First-principles data

Q: What does PBEsol give for Au₃Pt₄Mn₂Fe₃ (P2/m) (remark: another spin order may be lower)?
A: The net moment is 11.34 μB/formula unit.

Q: What does r²SCAN+SOC give for Fe3As (Pm-3m)?
A: The net magnetic moment is 8.57 μB per formula unit.

Q: What does r2SCAN give for Na₃HTe (Pnma)?
A: The total spin moment is 0.00 μB/formula unit.

Q: What does r2SCAN give for CrTaTi (Imma)?
A: The net moment is 0.00 μB/formula unit.

Q: What does r2SCAN give for Zn₂SiAs₃ (Imm2)?
A: The magnetic moment is 0.00 μB per formula unit.

Q: What does r²SCAN+U give for NiCs₂I₄ (I4/mmm)?
A: The net magnetic moment is 0.00 μB per formula unit.

Task: estimate the PBE result for Co7GeSi (P3m1) (remark: another spin order may be lower).
Answer: total magnetic moment per formula unit 9.32 μB

Q: What does vdW-DF give for FeCoPtNi (Pmmm)?
A: The total spin moment is 5.52 μB/formula unit.

Task: estimate the PBEsol result for VAg₂CdS₄ (I-4) (remark: another spin order may be lower).
Answer: magnetic moment per formula unit 1.00 μB

Q: What does r2SCAN give for Bi₂Pd₃Ca (C2/m)?
A: The net moment per formula unit is 0.00 μB.

Q: What does vdW-DF-cx give for spinel magnesium chromite (remark: in its own antiferromagnetic order)?
A: The net magnetic moment is 0.00 μB/formula unit.

Q: What does r2SCAN give for IrZnBa₂O₆ (Fm-3m)?
A: The magnetic moment per formula unit is 0.00 μB.

Task: estimate the r2SCAN result for LaFeN2 (P3121) (remark: other calculations of this phase find no net moment).
Answer: magnetic moment 2.84 μB per formula unit

Task: estimate the rSCAN result for Al₂Mn (P4/mmm) (remark: other calculations of this phase find no net moment).
Answer: net magnetic moment 1.84 μB per formula unit

Task: estimate the PBE result for FeTl₃Cl₅ (I4/mcm).
Answer: net moment per formula unit 0.00 μB

Task: estimate the PBE+U result for Ni₂CrP₂O₈ (P2₁/c).
Answer: net magnetic moment 0.00 μB per formula unit

Q: What does r²SCAN+rVV10 give for CoCuSe₂Br₄ (C2)?
A: The total moment μ_tot is 0.00 μB per formula unit.

Task: estimate the HSEsol result for Ag24SbP7Se32 (Cm).
Answer: magnetic moment 0.00 μB per formula unit

Q: What does r2SCAN give for MoTi₂Si₆ (C222)?
A: The net magnetic moment is 0.00 μB/formula unit.

Q: What does BLYP give for beta-iron monoboride (Pnma)?
A: The total magnetic moment per formula unit is 1.21 μ_B.

Task: estimate the r²SCAN+rVV10 result for Mn₂MgTe₄ (Fd-3m).
Answer: magnetic moment per formula unit 8.00 μB

Q: What does r2SCAN give for Ni₁₃Y₃B₂ (P6/mmm)?
A: The magnetic moment is 0.00 μB/formula unit.

Q: What does PBEsol give for NiAu (R-3m)?
A: The net magnetic moment is 0.38 μB/formula unit.

Q: What does r2SCAN give for AuNi₄Gd (F-43m)?
A: The net magnetic moment is 5.6 μB/formula unit.